Calculated properties

Task: estimate the r2SCAN+rVV10 shifted to the HSE06 gap result for C₁₆H₂₀Br₄CdN₆O₈ [P-1, no. 2].
Answer: refractive index at long wavelengths 1.73, electronic permittivity 3.01, refractive index at 589 nm 1.77, birefringence at long wavelengths 0.204, birefringence at 589 nm 0.228 and Abbe number 30

Q: What does r2SCAN shifted to the HSE06 gap give for K2NaLaF6 [P21/c]?
A: The refractive index at long wavelengths is 1.43, the electronic permittivity is 2.03, the refractive index at 589 nm is 1.43, the birefringence at long wavelengths is 0.006, the birefringence at 589 nm is 0.006 and the Abbe number is 87.

Q: What does r2SCAN shifted to the HSE06 gap give for hexagonal BiPO₄ [P3₁21, no. 152]?
A: The refractive index at long wavelengths is 1.83, the electronic permittivity is 3.33, the refractive index at 589 nm is 1.86, the birefringence at long wavelengths is 0.054, the birefringence at 589 nm is 0.058 and the Abbe number is 38.

Q: What does r2SCAN shifted to the HSE06 gap give for Na3BeO3 [P21/c]?
A: The refractive index at long wavelengths is 1.78, the electronic permittivity is 3.16, the refractive index at 589 nm is 2.04, the birefringence at long wavelengths is 0.441, the birefringence at 589 nm is 0.768 and the onset of direct absorption at 1 per μm is 2.32 eV.

Q: What does r2SCAN shifted to the HSE06 gap give for CaCuP₂O₇ [P-1, no. 2]?
A: The refractive index at long wavelengths is 1.69, the electronic permittivity is 2.84, the refractive index at 589 nm is 1.71, the birefringence at long wavelengths is 0.119, the birefringence at 589 nm is 0.139 and the Abbe number is 42.

Task: estimate the r2SCAN shifted to the HSE06 gap result for Cs₃BO₃ [Pbam, no. 55].
Answer: refractive index at long wavelengths 1.72, electronic permittivity 2.97, refractive index at 589 nm 1.75, birefringence at long wavelengths 0.011, birefringence at 589 nm 0.013 and Abbe number 37

Task: estimate the r2SCAN shifted to the HSE06 gap + spin-orbit coupling result for CsBiHgTe₃ [Cmcm, no. 63].
Answer: refractive index at long wavelengths 3.64, electronic permittivity 13.3, refractive index at 589 nm 3.67, birefringence at long wavelengths 1.053, birefringence at 589 nm 1.153 and onset of direct absorption at 1 per μm 0.92 eV

Q: What does r2SCAN+U+rVV10 shifted to the HSE06 gap give for FePdCl₅ [C2/c, no. 15]?
A: The refractive index at long wavelengths is 2.11, the electronic permittivity is 4.45, the refractive index at 589 nm is 2.37, the birefringence at long wavelengths is 0.339, the birefringence at 589 nm is 0.567 and the onset of direct absorption at 1 per μm is 2.29 eV.

Q: What does r2SCAN shifted to the HSE06 gap give for ordered Sr₁.₅Ca₀.₅PaN₃ [C2/m, no. 12]?
A: The refractive index at long wavelengths is 2.47, the electronic permittivity is 6.11, the refractive index at 589 nm is 2.67, the birefringence at long wavelengths is 0.128, the birefringence at 589 nm is 0.171 and the onset of direct absorption at 1 per μm is 2.28 eV.

Task: estimate the r2SCAN shifted to the HSE06 gap result for Rb₂K₃NaF₆ [C2/m, no. 12].
Answer: refractive index at long wavelengths 1.40, electronic permittivity 1.97, refractive index at 589 nm 1.41, birefringence at long wavelengths 0.001, birefringence at 589 nm 0.001 and Abbe number 96

Q: What does r2SCAN shifted to the HSE06 gap give for InP₄N₇ [Pmn2₁, no. 31]?
A: The refractive index at long wavelengths is 2.19, the electronic permittivity is 4.78, the refractive index at 589 nm is 2.26, the birefringence at long wavelengths is 0.051, the birefringence at 589 nm is 0.060 and the Abbe number is 24.

Measurements on AgF (Fm-3m) find an electronic permittivity of 2.99 (low temperature). Measurements on AgF (phase not stated) find a refractive index of 1.73 (long-wavelength limit, n infinity).
Q: What does r2SCAN shifted to the HSE06 gap give for AgF [P63/mcm]?
A: The refractive index at long wavelengths is 2.10, the electronic permittivity is 4.42, the refractive index at 589 nm is 2.52, the birefringence at long wavelengths is 0.159, the birefringence at 589 nm is 0.562 and the onset of direct absorption at 1 per μm is 2.10 eV.

Task: estimate the r2SCAN+rVV10 shifted to the HSE06 gap result for Sn₂TeAt₂ [R-3m, no. 166].
Answer: refractive index at long wavelengths 3.84, electronic permittivity 14.7, refractive index at 589 nm 5.48, birefringence at long wavelengths 0.173, birefringence at 589 nm 1.184 and onset of direct absorption at 1 per μm 1.31 eV

Q: What does r2SCAN shifted to the HSE06 gap give for Rb₂Cd₂Si₂O₇ [P-31m, no. 162]?
A: The refractive index at long wavelengths is 1.76, the electronic permittivity is 3.10, the refractive index at 589 nm is 1.78, the birefringence at long wavelengths is 0.011, the birefringence at 589 nm is 0.010 and the Abbe number is 52.

Q: What does r2SCAN+rVV10 shifted to the HSE06 gap give for RbAuBr₃ [C2/m, no. 12]?
A: The refractive index at long wavelengths is 3.02, the electronic permittivity is 9.11, the birefringence at long wavelengths is 1.574, the birefringence at 589 nm is 0.945 and the onset of direct absorption at 1 per μm is 0.86 eV.

Task: estimate the r2SCAN shifted to the HSE06 gap result for LiSr₄B₃N₆ [Im-3m, no. 229].
Answer: refractive index at long wavelengths 1.98, electronic permittivity 3.91, refractive index at 589 nm 2.03, Abbe number 26, onset of direct absorption at 1 per μm 4.52 eV and computed onset above band gap 1.31 eV

Task: estimate the r2SCAN+rVV10 shifted to the HSE06 gap result for C18H12F4I2N2 [P-1].
Answer: refractive index at long wavelengths 1.82, electronic permittivity 3.31, refractive index at 589 nm 1.87, birefringence at long wavelengths 0.492, birefringence at 589 nm 0.552 and Abbe number 23

Task: estimate the r2SCAN+rVV10 shifted to the HSE06 gap result for KZrPS₅ [C2/m, no. 12].
Answer: refractive index at long wavelengths 2.24, electronic permittivity 5.04, refractive index at 589 nm 2.39, birefringence at long wavelengths 0.152, birefringence at 589 nm 0.218 and Abbe number 9.4

Task: estimate the r2SCAN+U shifted to the HSE06 gap result for YBiCr₂O₆ [R3, no. 146].
Answer: refractive index at long wavelengths 2.33, electronic permittivity 5.44, refractive index at 589 nm 2.42, birefringence at long wavelengths 0.047, birefringence at 589 nm 0.049 and Abbe number 21

Task: estimate the r2SCAN+rVV10 shifted to the HSE06 gap result for K₆PuBr₈ [R-3, no. 148].
Answer: refractive index at long wavelengths 1.70, electronic permittivity 2.90, refractive index at 589 nm 1.88, birefringence at long wavelengths 0.012, birefringence at 589 nm 0.031 and onset of direct absorption at 1 per μm 2.13 eV

Task: estimate the r2SCAN shifted to the HSE06 gap result for Ca3O2(SO4) [Cmc21].
Answer: refractive index at long wavelengths 1.68, electronic permittivity 2.81, refractive index at 589 nm 1.70, birefringence at long wavelengths 0.040, birefringence at 589 nm 0.043 and Abbe number 49

Q: What does r2SCAN shifted to the HSE06 gap give for Li₄NdTm₃Se₈ [R-3m, no. 166]?
A: The refractive index at long wavelengths is 2.47, the electronic permittivity is 6.12, the refractive index at 589 nm is 2.65, the birefringence at long wavelengths is 0.113, the birefringence at 589 nm is 0.156 and the onset of direct absorption at 1 per μm is 3.32 eV.

Q: What does r2SCAN shifted to the HSE06 gap give for LuCu₂O₄ [I4₁/a, no. 88]?
A: The refractive index at long wavelengths is 2.63, the electronic permittivity is 6.94, the refractive index at 589 nm is 3.64, the birefringence at long wavelengths is 0.589, the birefringence at 589 nm is 0.762 and the onset of direct absorption at 1 per μm is 1.89 eV.

Q: What does r2SCAN+rVV10 shifted to the HSE06 gap give for C₁₄H₁₁N₃O₂S [P-1, no. 2]?
A: The refractive index at long wavelengths is 1.87, the electronic permittivity is 3.50, the refractive index at 589 nm is 1.95, the birefringence at long wavelengths is 0.416, the birefringence at 589 nm is 0.504 and the Abbe number is 12.

Q: What does r2SCAN shifted to the HSE06 gap + spin-orbit coupling give for Sr4Bi2O [P21/m]?
A: The refractive index at long wavelengths is 3.78, the electronic permittivity is 14.3, the refractive index at 589 nm is 3.45, the birefringence at long wavelengths is 0.598, the birefringence at 589 nm is 0.311 and the onset of direct absorption at 1 per μm is 0.20 eV.

Q: What does r2SCAN+rVV10 shifted to the HSE06 gap give for C₁₈H₂₄Br₄I₂S₈ [C2/m, no. 12]?
A: The refractive index at long wavelengths is 2.39, the electronic permittivity is 5.69, the refractive index at 589 nm is 1.97, the birefringence at long wavelengths is 1.487, the birefringence at 589 nm is 0.368 and the onset of direct absorption at 1 per μm is 1.02 eV.

Q: What does r2SCAN shifted to the HSE06 gap give for Na₃PbIn₃O₈ [R-3m, no. 166]?
A: The refractive index at long wavelengths is 1.90, the electronic permittivity is 3.62, the refractive index at 589 nm is 1.96, the birefringence at long wavelengths is 0.104, the birefringence at 589 nm is 0.111 and the Abbe number is 22.

Task: estimate the r2SCAN shifted to the HSE06 gap result for CaNb₁₀O₁₈ [Pc, no. 7].
Answer: refractive index at long wavelengths 3.20, electronic permittivity 10.3, refractive index at 589 nm 3.73, birefringence at long wavelengths 0.384, birefringence at 589 nm 0.780 and onset of direct absorption at 1 per μm 1.11 eV

Task: estimate the r2SCAN shifted to the HSE06 gap result for Ag2Mo2O7 [P-1].
Answer: refractive index at long wavelengths 2.38, electronic permittivity 5.65, refractive index at 589 nm 2.54, birefringence at long wavelengths 0.164, birefringence at 589 nm 0.237 and Abbe number 9.2

Task: estimate the r2SCAN shifted to the HSE06 gap result for LiTlPtO₄ [Imma, no. 74].
Answer: refractive index at long wavelengths 2.26, electronic permittivity 5.10, refractive index at 589 nm 2.37, birefringence at long wavelengths 0.111, birefringence at 589 nm 0.119 and onset of direct absorption at 1 per μm 3.31 eV

Q: What does r2SCAN+rVV10 shifted to the HSE06 gap give for B₂S₃ [R-3c, no. 167]?
A: The refractive index at long wavelengths is 2.40, the electronic permittivity is 5.77, the refractive index at 589 nm is 2.65, the birefringence at long wavelengths is 0.762, the birefringence at 589 nm is 1.032 and the onset of direct absorption at 1 per μm is 2.23 eV.

Q: What does r2SCAN+rVV10 shifted to the HSE06 gap give for NaBiGe₂Cl₈ [P-1, no. 2]?
A: The refractive index at long wavelengths is 2.06, the electronic permittivity is 4.24, the refractive index at 589 nm is 2.16, the birefringence at long wavelengths is 0.093, the birefringence at 589 nm is 0.129 and the Abbe number is 14.